First-principles data

Within r2SCAN, monoclinic Zn$_{2}$Pt$_{8}$V in C2/m, no. 12 is found to have an avg. Bader vol. (V) of 9.1 Å^3, an avg. Bader vol. (Pt) of 16.7 Å^3 and an avg. Bader vol. (Zn) of 10.2 Å^3.
Within r2SCAN+rVV10, Ba3AsP in Cmmm is found to have an avg. Bader vol. (Ba) of 32.0 Å^3, an avg. Bader vol. (As) of 50.2 Å^3 and an avg. Bader vol. (P) of 45.1 Å^3.
Within r2SCAN, orthorhombic GaZnFrF$_{6}$ in Imma, no. 74 is found to have an avg. Bader vol. (Fr) of 40.0 Å^3, an avg. Bader vol. (Zn) of 8.5 Å^3, an avg. Bader vol. (Ga) of 6.4 Å^3 and an avg. Bader vol. (F) of 14.0 Å^3.
trigonal Mg$_{5}$O$_{6}$H$_{2}$ in P$\bar{3}$m1, no. 164 was studied in r2SCAN+rVV10, where its avg. Bader vol. (Mg) equals 4.5 Å^3, its avg. Bader vol. (O) equals 14.5 Å^3 and its avg. Bader vol. (H) equals 2.2 Å^3.
orthorhombic Ga$_{4}$CuNiSc$_{2}$ in Amm2, no. 38 was studied in r2SCAN, where its avg. Bader vol. (Sc) equals 11.4 Å^3, its avg. Bader vol. (Ni) equals 15.8 Å^3, its avg. Bader vol. (Cu) equals 15.8 Å^3 and its avg. Bader vol. (Ga) equals 17.4 Å^3.
Within r2SCAN, CaY5 in Cm is found to have an avg. Bader vol. (Ca) of 18.7 Å^3 and an avg. Bader vol. (Y) of 37.2 Å^3.
Within r2SCAN, orthorhombic SnAu$_{14}$Pd in Amm2, no. 38 is found to have an avg. Bader vol. (Pd) of 16.2 Å^3, an avg. Bader vol. (Au) of 17.8 Å^3 and an avg. Bader vol. (Sn) of 16.3 Å^3.
Within r2SCAN, rhombohedral Cr$_{8}$InCd$_{3}$S$_{16}$ in R3m, no. 160 is found to have an avg. Bader vol. (Cd) of 20.1 Å^3, an avg. Bader vol. (In) of 19.7 Å^3, an avg. Bader vol. (Cr) of 10.0 Å^3 and an avg. Bader vol. (S) of 24.2 Å^3.
rhombohedral Pt$_{7}$La$_{3}$B$_{2}$ in R$\bar{3}$m, no. 166 was studied in r2SCAN, where its avg. Bader vol. (La) equals 19.6 Å^3, its avg. Bader vol. (Pt) equals 19.6 Å^3 and its avg. Bader vol. (B) equals 6.6 Å^3.
Within r2SCAN, Sr2RhPaO6 in Fm-3m is found to have an avg. Bader vol. (Sr) of 17.6 Å^3, an avg. Bader vol. (Rh) of 11.3 Å^3, an avg. Bader vol. (Pa) of 14.7 Å^3 and an avg. Bader vol. (O) of 13.6 Å^3.
Within r2SCAN+rVV10, monoclinic C$_{12}$H$_{11}$N$_{5}$O in P2$_{1}$, no. 4 is found to have an avg. Bader vol. (C) of 9.4 Å^3, an avg. Bader vol. (H) of 5.8 Å^3, an avg. Bader vol. (O) of 12.9 Å^3 and an avg. Bader vol. (N) of 16.4 Å^3.
FeSb3(PO4)6 in R3 was studied in r2SCAN+U, where its avg. Bader vol. (Fe) equals 7.2 Å^3, its avg. Bader vol. (Sb) equals 8.5 Å^3, its avg. Bader vol. (P) equals 2.8 Å^3 and its avg. Bader vol. (O) equals 15.7 Å^3.
Within r2SCAN+rVV10, monoclinic PaHg$_{2}$Br$_{4}$ in C2/m, no. 12 is found to have an avg. Bader vol. (Hg) of 39.7 Å^3, an avg. Bader vol. (Pa) of 21.0 Å^3 and an avg. Bader vol. (Br) of 36.3 Å^3.
monoclinic Ni$_{7}$Hf$_{3}$P$_{4}$ in C2/m, no. 12 was studied in r2SCAN, where its avg. Bader vol. (Hf) equals 12.3 Å^3, its avg. Bader vol. (Ni) equals 11.2 Å^3 and its avg. Bader vol. (P) equals 15.1 Å^3.
Within r2SCAN, rhombohedral AlAu$_{4}$Mg$_{2}$Sc in R$\bar{3}$m, no. 166 is found to have an avg. Bader vol. (Sc) of 10.7 Å^3, an avg. Bader vol. (Mg) of 5.6 Å^3, an avg. Bader vol. (Au) of 27.4 Å^3 and an avg. Bader vol. (Al) of 8.8 Å^3.
MgHgZnF6 in P-31c was studied in r2SCAN, where its avg. Bader vol. (Mg) equals 4.4 Å^3, its avg. Bader vol. (Hg) equals 18.3 Å^3, its avg. Bader vol. (Zn) equals 8.5 Å^3 and its avg. Bader vol. (F) equals 14.2 Å^3.
Within r2SCAN+U, Li2NiCr(PO4)2 in P21/m is found to have an avg. Bader vol. (Li) of 3.1 Å^3, an avg. Bader vol. (Ni) of 9.4 Å^3, an avg. Bader vol. (Cr) of 10.4 Å^3, an avg. Bader vol. (P) of 2.8 Å^3 and an avg. Bader vol. (O) of 13.9 Å^3.
Within r2SCAN, Li3SbS4 in I-42m is found to have an avg. Bader vol. (Li) of 3.7 Å^3, an avg. Bader vol. (Sb) of 19.1 Å^3 and an avg. Bader vol. (S) of 36.0 Å^3.
Within r2SCAN+rVV10, monoclinic GeSi$_{2}$Se$_{6}$ in C2/c, no. 15 is found to have an avg. Bader vol. (Ge) of 15.9 Å^3, an avg. Bader vol. (Si) of 8.7 Å^3 and an avg. Bader vol. (Se) of 33.4 Å^3.
orthorhombic Y$_{4}$CCl$_{6}$ in Pbam, no. 55 was studied in r2SCAN+rVV10, where its avg. Bader vol. (Y) equals 14.9 Å^3, its avg. Bader vol. (C) equals 21.3 Å^3 and its avg. Bader vol. (Cl) equals 30.6 Å^3.
triclinic PuCaLi$_{2}$Cl$_{8}$ in P$\bar{1}$, no. 2 was studied in r2SCAN+U, where its avg. Bader vol. (Li) equals 3.7 Å^3, its avg. Bader vol. (Ca) equals 13.5 Å^3, its avg. Bader vol. (Pu) equals 18.1 Å^3 and its avg. Bader vol. (Cl) equals 35.7 Å^3.
Within r2SCAN, tetragonal Zr$_{2}$HfAs$_{2}$ in P4/mbm, no. 127 is found to have an avg. Bader vol. (Hf) of 19.0 Å^3, an avg. Bader vol. (Zr) of 15.5 Å^3 and an avg. Bader vol. (As) of 22.9 Å^3.
orthorhombic dimanganese phosphide (Mn$_{2}$P) in Pnma, no. 62 was studied in r2SCAN, where its avg. Bader vol. (Mn) equals 10.3 Å^3 and its avg. Bader vol. (P) equals 15.3 Å^3.